Simulation summary

Ti4N3 in Cmmm | r²SCAN | DOS within ~0.2 eV of EF: 0.505 states/eV per atom
GaNi5P in P4/mmm, under biaxial strain of +2% in the (100) plane | HSE03 | DOS within ~0.2 eV of EF: 0.114 states/eV per atom | strain energy: 7.757 meV atom⁻¹ | ⟨σ∥⟩ (tension positive): 5.167 GPa
MoAs2 in C2/m | vdW-DF2 | DOS within ~0.2 eV of EF: 0.384 states/eV per atom
Pt2PdSi4 in R-3m | HISS | DOS within ~0.2 eV of EF: 0.242 states/eV per atom
Ga5N3PSb in R3m | HSE | DOS within ~0.2 eV of EF: 0.119 states/eV per atom
Sm2Ir3PdSi4 in P-4m2 | HSE | DOS within ~0.2 eV of EF: 0.412 states/eV per atom | spin polarisation of the electronic states near the Fermi level: 9.19 % | highest spin magnetic moment among all atomic sites: 5.121 μ_B
CGa2NTi4 in P-3m1 | HSE12s (remark: doubtful: the average over energy may be far from the value at the Fermi level itself, and can even change the other way) | DOS within ~0.2 eV of EF: 0.334 states/eV per atom
CrB-type ScSi in Cmcm, under biaxial strain of +1% in the (100) plane | rSCAN | DOS within ~0.2 eV of EF: 0.495 states/eV per atom | ⟨vF⟩: 4.585 10⁵ m/s
AgAlZr in P-6m2, [0001] axis strained uniaxially by +1.5% | HSE | DOS within ~0.2 eV of EF: 0.444 states/eV per atom | ⟨vF⟩: 5.149 10⁵ m/s | strain energy: 1.561 meV atom⁻¹ | uniaxial stress (tension positive): 1.365 GPa
Mo6Ta in Fmmm | r2SCAN+SOC | DOS within ~0.2 eV of EF: 0.474 states/eV per atom
Mg4Pt2SrY in Amm2, [100] axis strained uniaxially by -2% | HSE | DOS within ~0.2 eV of EF: 0.475 states/eV per atom
Ca3Ga4Mg2 in C2/m | BEEF-vdW | DOS within ~0.2 eV of EF: 0.468 states/eV per atom